First-principles data

r2SCAN+rVV10 run on P42/mnm SnO2(100) on Fm-3m CaF2(111) finished: work of separation per unit area = 1.27 J m-2, minimum atom–atom distance between film and substrate = 2.04 angstrom, dipole-induced potential shift at the interface = 1.28 eV
r²SCAN run on TlFeH₆ (thallium iron hydride) in R3̄ (remark: not the ground state) finished: E_form = 0.50 eV/atom
PBEsol run on WC-type niobium(III) nitride, Mo_Nb, 5.56% Mo substitution finished: DOS near E_F (about ±0.4 eV) = 0.108 states/eV per atom
r²SCAN run on Tl₂PO₃ in Pbca finished: cell volume per atom = 18.8 Å3/atom
r²SCAN run on InTa₂S₆ (indium tantalum sulfide) in P3̄m1 finished: absorptive part ε_2 of the interband dielectric function averaged from 800 to 2500 nm = 8.4
r2SCAN+U run on SrMn₂(P₂O₇)₂ in P1̄, at a temperature of 300 K finished: 50% thermal conductivity accumulation frequency at 100 nm grain size = 90 cm⁻¹, 90% thermal conductivity accumulation frequency at 100 nm grain size = 349 cm⁻¹
r²SCAN run on Ga₁₉Sn₅SbO₄₀ (010) in Cm finished: surface energy σ = 1.74 J m-2
HSE06 run on B1 thallous chloride finished: theoretical minimum vertical gap between the valence and conduction bands = 3.02 eV, theoretical band gap with SOC = 2.81 eV, theoretical lowest direct energy gap with spin–orbit effects = 2.81 eV; vs experimental value: TlCl (CsCl structure, Pm-3m): smallest direct gap 3.41 eV (4.2 K, X6+ to X6-); TlCl (cubic, Pm-3m): band gap 3.2 eV
PBEsol run on FeMn₂S₄ (iron manganese sulfide) in C2/m (remark: without LO-TO splitting) finished: highest-frequency Γ mode without LO–TO splitting = 434 cm⁻¹
r2SCAN+rVV10 run on RbNpI₂Br₆ in P1̄ finished: separation of the two highest valence bands in the VBM spin channel = 0.00 eV
r²SCAN run on YFe3 in R-3m finished: E_form = 0.01 eV/atom
r2SCAN with HSE06 band edges run on κ-aluminium oxide, Ga_Al, 4a (0.18, 0.35, 0.2), allowed μ_i giving the lowest defect ΔH_f finished: energy of defect formation with the Fermi level at the gap centre = 0.14 eV
r2SCAN+rVV10 run on Bi₃O₂S₂Cl in I4mm finished: theoretical band gap = 1.06 eV
r²SCAN run on Ti-Pd-Pt-Al compound Ti₂PdPtAl₂ in P6̄m2 finished: magnitude of m_s(Ti) with SOC = 0.44 Bohr magnetons
r2SCAN with HSE06 band edges run on Cu₂HgSnSeS₃ in Cm, Li_Hg finished: (0/-1) acceptor level above the valence band = 0.05 eV, (0/-1) acceptor level below the conduction band = 0.57 eV
r²SCAN run on Hf₂GeN in P6₃/mmc finished: imaginary part of the interband dielectric function at 0.5 eV = 45, imaginary part of the interband dielectric function at 0.75 eV = 39, imaginary part of the interband dielectric function at 1 eV = 28, imaginary part of the interband dielectric function at 1.25 eV = 25, imaginary part of the interband dielectric function at 1.5 eV = 22, imaginary part of the interband dielectric function at 2 eV = 16
r2SCAN+SOC run on TlTbTe₂ (thallium terbium telluride) in R3̄m (remark: The undoped crystal's own electrons and holes change the coefficient by 10 μV/K or more up to 10¹⁸ per cm³ at 900 K, and the second set's often at heavier doping and lower temperature too. Those values hang on the gap, and on giving electrons and holes the same relaxation time. r2SCAN usually makes a gap too narrow. In the DFT code and without spin-orbit coupling, HSE06 gives these bands a gap of 0.94 eV) finished: intrinsic carrier density at 600 K = 9.2e+16 per cm³, intrinsic carrier density at 900 K = 1.3e+18 per cm³
r²SCAN run on Fe₂Co₃Ge (iron cobalt germanide) in P3̄m1 finished: E_form = -0.20 eV/atom
r²SCAN run on Ba2Pd4ZnGe3 in P-4m2 finished: minimum Pd–Ge interatomic distance = 2.56 angstrom, minimum Pd–Zn interatomic distance = 2.60 angstrom, minimum Ba–Zn interatomic distance = 3.40 angstrom
BEEF-vdW run on SnGe₃Si₆ in Imm2, +3% (100) biaxial strain (remark: doubtful: differences from other cells or methods may come from unequal k-meshes, smearings or other settings) finished: lowest optical-branch frequency at the BZ center (negative for an imaginary mode) = 52.79 cm⁻¹
HSE06 run on Mg₃Si₂ (magnesium silicide) in P4/mbm finished: DOS near E_F (about ±0.4 eV) = 0.245 states/eV per atom
r²SCAN run on BaGa₁₂O₁₉ (barium hexagallate) in P6₃mc (remark: signs depend on the cell's orientation) finished: lattice-mediated part of the Pockels coefficient r33 = 1.73 pm/V, lattice-mediated part of the Pockels coefficient r13 = 0.36 pm/V, lattice-mediated part of the Pockels coefficient r51 = -0.02 pm/V
r2SCAN+U run on BaSm₂CoO₅ (barium samarium cobalt oxide) in Immm, (011) surface plane, terminated by half a plane of Ba, with O beneath (remark: 4f levels left out) finished: onset of empty surface states below the bulk CB edge = 0.22 eV, direction-averaged surface stress (tensile positive) = 1.1 N/m
r2SCAN+rVV10 run on film of PtS₂(0001) on rhombohedral InSe(0001) finished: work of separation per unit area = 0.24 J m-2, minimum atom–atom distance between film and substrate = 3.44 angstrom, dipole-induced potential shift at the interface = 0.06 eV